When CoFeTa4O12 [No. 65] is calculated with r²SCAN+U, the oxygen 2p occupation number per atom is 5.0 and the centre of gravity of the occupied O 2p states with respect to the top of the valence band is -4.07 eV.
When Mo3Rh5 [Cmmm] is calculated with r²SCAN, the molybdenum 4d occupation number per atom is 5.1, the centre of gravity of the occupied Mo 4d states with respect to the Fermi energy is -3.03 eV, the rhodium 4d occupation number per atom is 8.2 and the centre of gravity of the occupied Rh 4d states with respect to the Fermi energy is -3.26 eV.
We ran r²SCAN on monoclinic LiYO2 [P21/c] and found that its yttrium 4d occupation number per atom is 1.3, its centre of gravity of the occupied Y 4d states with respect to the top of the valence band is -1.91 eV, its oxygen 2p occupation number per atom is 5.1 and its centre of gravity of the occupied O 2p states with respect to the top of the valence band is -1.34 eV.
When In3Sb [No. 194] is calculated with r²SCAN+rVV10, the antimony 5p occupation number per atom is 3.2 and the centre of gravity of the occupied Sb 5p states with respect to the Fermi energy is -2.72 eV.
When Ba2MgIr [No. 160] is calculated with r²SCAN+rVV10, the barium 5p occupation number per atom is 6.0, the centre of gravity of the occupied Ba 5p states with respect to the Fermi energy is -14.07 eV, the iridium 5d occupation number per atom is 8.9 and the centre of gravity of the occupied Ir 5d states with respect to the Fermi energy is -1.84 eV.
We ran r²SCAN on Y4ZnTe [No. 62] and found that its tellurium 5p occupation number per atom is 4.4 and its centre of gravity of the occupied Te 5p states with respect to the Fermi energy is -4.29 eV.
We ran r²SCAN on CaCu6Sb2 [No. 123] and found that its copper 3d occupation number per atom is 9.8, its centre of gravity of the occupied Cu 3d states with respect to the Fermi energy is -3.04 eV, its antimony 5s occupation number per atom is 1.8, its centre of gravity of the occupied Sb 5s states with respect to the Fermi energy is -9.72 eV, its antimony 5p occupation number per atom is 4.2 and its centre of gravity of the occupied Sb 5p states with respect to the Fermi energy is -3.31 eV.
We ran r²SCAN+rVV10 on C14H26CdN2O12 [No. 2] and found that its carbon 2p occupation number per atom is 2.7, its centre of gravity of the occupied C 2p states with respect to the top of the valence band is -4.52 eV, its oxygen 2p occupation number per atom is 4.9 and its centre of gravity of the occupied O 2p states with respect to the top of the valence band is -3.09 eV.
We ran r²SCAN on Ba3In2GeSi [No. 44] and found that its germanium 4s occupation number per atom is 1.5, its centre of gravity of the occupied Ge 4s states with respect to the Fermi energy is -7.93 eV, its germanium 4p occupation number per atom is 3.7, its centre of gravity of the occupied Ge 4p states with respect to the Fermi energy is -1.65 eV, its silicon 3p occupation number per atom is 3.6 and its centre of gravity of the occupied Si 3p states with respect to the Fermi energy is -1.68 eV.
We ran r²SCAN on Hf3Pd4In2 [No. 164] and found that its indium 5p occupation number per atom is 2.5 and its centre of gravity of the occupied In 5p states with respect to the Fermi energy is -3.08 eV.
When BaMgIn11 [No. 12] is calculated with r²SCAN, the barium 5p occupation number per atom is 6.0, the centre of gravity of the occupied Ba 5p states with respect to the Fermi energy is -14.43 eV, the indium 5s occupation number per atom is 1.3, the centre of gravity of the occupied In 5s states with respect to the Fermi energy is -4.85 eV, the indium 5p occupation number per atom is 1.9 and the centre of gravity of the occupied In 5p states with respect to the Fermi energy is -3.30 eV.
We ran r²SCAN on Sc3Zr3RuBi2 [No. 189] and found that its scandium 3d occupation number per atom is 1.8, its centre of gravity of the occupied Sc 3d states with respect to the Fermi energy is -1.42 eV, its zirconium 4d occupation number per atom is 3.1, its centre of gravity of the occupied Zr 4d states with respect to the Fermi energy is -1.73 eV, its ruthenium 4d occupation number per atom is 7.3 and its centre of gravity of the occupied Ru 4d states with respect to the Fermi energy is -2.69 eV.
When Pt2MnGe [No. 63] is calculated with r²SCAN, the platinum 5d occupation number per atom is 9.1, the centre of gravity of the occupied Pt 5d states with respect to the Fermi energy is -3.83 eV, the manganese 3d occupation number per atom is 5.5, the centre of gravity of the occupied Mn 3d states with respect to the Fermi energy is -3.26 eV, the germanium 4s occupation number per atom is 1.5 and the centre of gravity of the occupied Ge 4s states with respect to the Fermi energy is -9.73 eV.
When V3Mo8 [C2/m] is calculated with r²SCAN, the vanadium 3d occupation number per atom is 3.8, the centre of gravity of the occupied V 3d states with respect to the Fermi energy is -1.83 eV, the molybdenum 4d occupation number per atom is 5.2 and the centre of gravity of the occupied Mo 4d states with respect to the Fermi energy is -2.61 eV.
We ran r²SCAN on Hf7Co2As2 [No. 44] and found that its arsenic 4p occupation number per atom is 3.8 and its centre of gravity of the occupied As 4p states with respect to the Fermi energy is -3.87 eV.
We ran r²SCAN+U on CaMn2F6 [No. 136] and found that its manganese 3d occupation number per atom is 5.1, its centre of gravity of the occupied Mn 3d states with respect to the top of the valence band is -1.60 eV, its fluorine 2p occupation number per atom is 5.8 and its centre of gravity of the occupied F 2p states with respect to the top of the valence band is -4.14 eV.